Mg₂CrRuO₆ in P3̄1c | r²SCAN+rVV10 | unit cell volume 202.2 Å³ | number of atoms in the cell 20
Mg₃PdAl₃Ge₂ in P6̄2m | PBEsol | unit cell volume (9 atoms) 157.3 Å³
SrTiO₂ in R3m | r2SCAN | unit cell volume (hexagonal axes, Z = 3) 197.8 Å³
galena (PbS) in Fm-3m | r2SCAN | unit cell volume 213.2 Å³ | number of atoms in the cell 8
Na₈Mg₃InPb₄ in P6̄m2 | PBE | unit cell volume (16 atoms) 481.1 Å³
MgZn₃O₄ in P4̄3m | r2SCAN | unit cell volume 94.40 Å³ | number of formula units Z 1 | volume per atom 11.80 Å³
In₂NpCl₈ in C2/m | r²SCAN+rVV10 | unit cell volume 653.4 Å³ | number of atoms in the cell 22
Ce2RhGe in P21/m | PBEsol | unit cell volume (8 atoms) 177.8 Å³ | volume per atom 22.23 Å³
VMo₇F₄₈ in Immm | HSE06+D3 | unit cell volume (Z = 2) 1997 Å³
CsAgI2 in P4/nmm | PBEsol | unit cell volume 324.1 Å³ | number of formula units Z 2
ordered Hg₀.₅Zn₀.₅O in P3m1 | PBEsol | unit cell volume 169.6 Å³ | number of atoms in the cell 12 | volume per atom 14.13 Å³
B2 ruthenium monosilicide | TM | unit cell volume 24.71 Å³ | number of formula units Z 1
Mg₃GeTe in R3m | r²SCAN+rVV10 | unit cell volume (hexagonal axes, Z = 3) 398.4 Å³
carbon dioxide in Cmce | optB86b-vdW | unit cell volume (Z = 4) 168.8 Å³
Ti4O in Pm-3m | r²SCAN+rVV10 | unit cell volume (5 atoms) 70.83 Å³
Ba₂Pd₂Sn in C2/c | r2SCAN | unit cell volume 561.2 Å³ | number of formula units Z 4
SrPtRuO₆ in P312 | r2SCAN | unit cell volume (Z = 1) 125.2 Å³
cubic CsCdCl3 in Pm-3m | PBEsol | unit cell volume (5 atoms) 140.3 Å³
K₂Co₂O₃ in C2/m | r2SCAN | unit cell volume (14 atoms) 240.2 Å³
La₂NiPtO₆ in R3̄ | r2SCAN | unit cell volume (hexagonal axes, Z = 3) 369.6 Å³
TaAgCu₄ in F4̄3m | HISS | unit cell volume (24 atoms) 320.2 Å³ | volume per atom 13.34 Å³
Ba₂InSnAs in P2₁/m | r2SCAN | unit cell volume 382.8 Å³ | number of formula units Z 2 | volume per atom 38.28 Å³
In₂Al₂AsSb₃ in Fmm2 | r²SCANh | unit cell volume 955.1 Å³ | number of atoms in the cell 32 | volume per atom 29.85 Å³
Na(O₂)₂ in P2/m | HSE06 | unit cell volume 164.8 Å³ | number of formula units Z 2
CsW₂Se₆ in Fd3̄m | SevenNet-0 (machine-learned potential) | unit cell volume 2233 Å³ | number of atoms in the cell 72
GeSnO₄ in P4̄2₁m | PBEsol | unit cell volume 129.4 Å³ | number of formula units Z 2
ordered Zr₀.₅Ti₀.₅ in P3̄m1 | PET-OMAD-S (machine-learned potential) | unit cell volume 78.23 Å³ | number of atoms in the cell 4
K₂TaBiO₆ in P4/mmm | LDA | unit cell volume 134.7 Å³ | number of atoms in the cell 10
chalcopyrite magnesium silicon arsenide | PET-OMat-S (machine-learned potential) | unit cell volume 385.8 Å³ | number of atoms in the cell 16
Cu₃₂Cd₁₅MnO₆₄ in I4̄ | r²SCAN+U | unit cell volume 2379 Å³ | number of atoms in the cell 224
Ba₃SeTe₂ in P3̄m1 | MS0 | unit cell volume 249.9 Å³ | number of atoms in the cell 6 | volume per atom 41.66 Å³
Ag₂InAlS₂Se₂ in P1 | PBEsol | unit cell volume (8 atoms) 190.6 Å³